Simulation summary

Within r2SCAN, Y<sub>8</sub>MgC<sub>4</sub> (C2/m) is found to have an E_above_hull of 52 meV/atom, a cohesive energy of the solid of 5.35 eV atom⁻¹, a total density of states (TDOS) at E<sub>F</sub> of 0.49 per eV per atom, a bare electronic specific heat coefficient γ of 14.9 mJ/(mol K²) and a mass density of 4.42 g cm⁻³.

Within r2SCAN, La11Mn4Ge6 (C2/m) is found to have an E_above_hull of 35 meV/atom, a cohesive energy of the solid of 4.41 eV atom⁻¹, a total density of states (TDOS) at E<sub>F</sub> of 0.41 per eV per atom, a bare electronic specific heat coefficient γ of 20.4 mJ/(mol K²) and a mass density of 6.18 g cm⁻³.

LaPdAuSi<sub>2</sub> (I-4m2) was studied in r2SCAN, where its E_above_hull equals 0.0 meV/atom, its cohesive energy of the solid equals 4.99 eV atom⁻¹, its total density of states (TDOS) at E<sub>F</sub> equals 0.36 per eV per atom, its bare electronic specific heat coefficient γ equals 4.20 mJ/(mol K²), its mass density equals 8.76 g cm⁻³ and its DFT+SOC formation energy equals -0.849 eV atom⁻¹.

Within r2SCAN, ScZnGe (P6<sub>3</sub>/mmc) is found to have an E_above_hull of 0.0 meV/atom, a cohesive energy of the solid of 3.75 eV atom⁻¹, a total density of states (TDOS) at E<sub>F</sub> of 0.17 per eV per atom, a bare electronic specific heat coefficient γ of 1.20 mJ/(mol K²) and a mass density of 5.73 g cm⁻³.

TiMo<sub>2</sub>Se<sub>4</sub>S<sub>2</sub> (P3m1) was studied in r²SCAN+rVV10, where its E_above_hull equals 70 meV/atom, its cohesive energy of the solid equals 4.71 eV atom⁻¹, its total density of states (TDOS) at E<sub>F</sub> equals 0.19 per eV per atom, its bare electronic specific heat coefficient γ equals 3.96 mJ/(mol K²) and its mass density equals 5.51 g cm⁻³.

Ni<sub>5</sub>RuRh<sub>6</sub> (Cmmm) was studied in r2SCAN, where its E_above_hull equals 50 meV/atom, its cohesive energy of the solid equals 5.14 eV atom⁻¹, its total density of states (TDOS) at E<sub>F</sub> equals 1.01 per eV per atom, its bare electronic specific heat coefficient γ equals 28.7 mJ/(mol K²) and its mass density equals 11.11 g cm⁻³.

Within r2SCAN, rhombohedral La-Ru-Rh-Ir compound La6RuRhIr2 (R3, No. 146) is found to have an E_above_hull of 36 meV/atom, a cohesive energy of the solid of 5.55 eV atom⁻¹, a total density of states (TDOS) at E<sub>F</sub> of 0.50 per eV per atom, a bare electronic specific heat coefficient γ of 11.7 mJ/(mol K²), a mass density of 8.01 g cm⁻³ and a DFT+SOC formation energy of -0.574 eV atom⁻¹.

Within r2SCAN, HfZr<sub>12</sub>Zn<sub>3</sub> (P4/mmm) is found to have an E_above_hull of 53 meV/atom, a cohesive energy of the solid of 5.02 eV atom⁻¹, a total density of states (TDOS) at E<sub>F</sub> of 0.90 per eV per atom, a bare electronic specific heat coefficient γ of 33.8 mJ/(mol K²), a mass density of 7.19 g cm⁻³ and a DFT+SOC formation energy of -0.075 eV atom⁻¹.

K<sub>6</sub>PtF<sub>12</sub> (R-3) was studied in r2SCAN, where its E_above_hull equals 64 meV/atom, its cohesive energy of the solid equals 3.45 eV atom⁻¹, its total density of states (TDOS) at E<sub>F</sub> equals 0.67 per eV per atom, its bare electronic specific heat coefficient γ equals 30.0 mJ/(mol K²), its mass density equals 3.03 g cm⁻³ and its DFT+SOC formation energy equals -2.336 eV atom⁻¹.

Within r2SCAN, Ca<sub>2</sub>HfZrAs<sub>4</sub> (P2/m) is found to have an E_above_hull of 1 meV/atom, a cohesive energy of the solid of 4.84 eV atom⁻¹, a total density of states (TDOS) at E<sub>F</sub> of 0.12 per eV per atom, a bare electronic specific heat coefficient γ of 2.16 mJ/(mol K²), a mass density of 5.88 g cm⁻³ and a DFT+SOC formation energy of -1.382 eV atom⁻¹.

Within r2SCAN, Sc<sub>3</sub>CuSi<sub>3</sub> (C2/m) is found to have an E_above_hull of 13 meV/atom, a cohesive energy of the solid of 5.07 eV atom⁻¹, a total density of states (TDOS) at E<sub>F</sub> of 0.45 per eV per atom, a bare electronic specific heat coefficient γ of 7.35 mJ/(mol K²) and a mass density of 3.95 g cm⁻³.

Within r2SCAN, ScPd5Sb (P4/mmm) is found to have an E_above_hull of 0.0 meV/atom, a cohesive energy of the solid of 4.58 eV atom⁻¹, a total density of states (TDOS) at E<sub>F</sub> of 0.21 per eV per atom, a bare electronic specific heat coefficient γ of 3.43 mJ/(mol K²), a mass density of 9.67 g cm⁻³ and a DFT+SOC formation energy of -0.707 eV atom⁻¹.